Within DFT (LDA), ZrSn2GeSi2N8 [Pm] is found to have a volume of the unit cell (Z = 1) of 184.5 Å³.
V5CAs3 [P6_3/mcm] was studied in DFT (r2SCAN), where its volume of the unit cell (Z = 2) equals 229.9 Å³.
ScAgZn4 [F-43m] was studied in DFT (r2SCAN), where its unit-cell volume (Z = 4) equals 380.2 Å³.
Mg2ZrIn [P4/mmm] was studied in DFT (PBEsol), where its unit cell volume (Z = 1) equals 86.95 Å³ and its volume per atom equals 21.74 Å³.
LaScSi [I4/mmm] was studied in DFT (PBEsol), where its unit-cell volume equals 291.8 Å³ and its number of formula units Z equals 4.
Hf3TiS8 [Pmm2] was studied in DFT (PBE), where its volume of the unit cell equals 318.2 Å³, its number of formula units Z equals 1 and its volume per atom equals 26.52 Å³.
BaMnO3 [P6_3mc] was studied in DFT (LDA), where its cell volume V (Z = 2) equals 125.6 Å³.
Within DFT (LDA), N [Immm] (remark: doubtful: it relaxed to a cell whose proportions differ from the given one's by over 8%) is found to have a cell volume V of 66.16 Å³ and a number of atoms in the cell of 4.